Simulation summary

Ge(110)/La2Sn5 interface by r2SCAN with HSE06 band edges (remark: this method failed its lab check) -> electron barrier 0.66 eV, hole barrier -0.01 eV
cubic GdB12 [Fm-3m, No. 225] by DFT-r2SCAN (remark: metallic, and in good metals electrons carry most of the heat) -> bulk over shear modulus 1.04, longitudinal sound speed 10.6 km/s, transverse sound speed 6.87 km/s, mean sound speed 7.54 km/s, Debye temperature 1116 K, minimum lattice thermal conductivity 3.3 W/(m K)
tetragonal MnCo5 [P4/mmm, No. 123] by DFT-r2SCAN -> field gradient Vzz (Mn) 0.64 ×10²¹ V/m², field gradient's asymmetry (Mn) 0.00, quadrupole coupling size (Mn) 5.13 MHz, highest NQR line (Mn) 1.54 MHz
NiS2O6F2 [P-3] by r2SCAN+U+rVV10 -> magnetisation 0.17 T
La3YSc4O12 [Pm] by DFT-r2SCAN -> largest shear thickness coupling k2 0.5 %, largest clamped film e31f 0.33 C/m², largest harvesting figure 0.41 GPa
monoclinic InAlSe2 [C2/c, No. 15] by r2SCAN+rVV10 -> density 4.47 g/cm³, energy above competing phases 74 meV/atom, cohesive energy 3.70 eV/atom
kieserite (MgSO4·H2O), hole-type charge carriers by r2SCAN with spin–orbit coupling (remark: The holes are so heavy that they may hop rather than move in bands, which the calculation assumes) -> Seebeck coefficient at 600 K (doping 1e+18 per cm³) 822 μV/K, Seebeck coefficient at 600 K (doping 1e+19 per cm³) 624 μV/K, Seebeck coefficient at 600 K (doping 1e+20 per cm³) 426 μV/K, Seebeck coefficient at 600 K (doping 1e+21 per cm³) 234 μV/K
Cm InGa3N4(010) [wurtzite (11-20)] on Fd-3m Si(110), fit 2 by r2SCAN+rVV10 -> work of separation 2.49 J/m², shortest distance across 1.76 Å, interface dipole -0.899 eV